We ran Meep, on r2SCAN with the gap of HSE06 on K<sub>2</sub>BaYSe<sub>3</sub>I (P2<sub>1</sub>/m, monoclinic) and found that its wire-grid extinction ratio at 193 nm is 53.1 dB and its wire-grid transmittance at 193 nm is 28 %.
We ran Meep, on r2SCAN on MgPd7Au4 (P-1) and found that its wire-grid extinction ratio at 193 nm is 13.0 dB and its wire-grid transmittance at 193 nm is 24 %.